{"compound": "Mn2FeInN", "space_group": "P4/mmm, No. 123", "method": "HLE17", "remark": "other calculations of this phase find no net moment", "magnetic moment per formula unit [μB]": 8.39}
{"compound": "GeP2Br2", "space_group": "P21", "method": "r²SCAN+rVV10", "net magnetic moment [μB/formula unit]": 0.00}